Calculated properties

PW91 gives KLiTaNbO6 (R3, #146) a conventional cell volume (hexagonal axes) of 383.5 Å³, a number of formula units Z of 3 and a volume per atom of 12.78 Å³.
DFT-LDA gives ordered GaSe0.75S1.25 (P1, #1) a unit cell volume of 257.1 Å³ and a number of atoms in the cell of 12.
MEAM (force field) gives FeCoNi2 (Pmm2) a volume of the conventional unit cell of 45.05 Å³ and a number of atoms in the cell of 4.
DFT-LDA predicts that Mg2SnGeO6 (R3) has a cell volume (hexagonal axes) of 305.8 Å³ and a number of formula units Z of 3.
SevenNet-0 (machine-learned potential) predicts that wurtzite CuI has a cell volume V (4 atoms) of 111.0 Å³.
r2SCAN meta-GGA predicts that SrRu2P2 (I4/mmm, #139) has a cell volume (10 atoms) of 184.4 Å³.
DFT (PBE) predicts that TaSbO5 (I4mm, #107) has a conventional cell volume (Z = 2) of 266.2 Å³ and a volume per atom of 19.01 Å³.
DFT (PBEsol) predicts that MgCu5 (R32, #155) has a unit cell volume (hexagonal axes, Z = 3) of 220.5 Å³.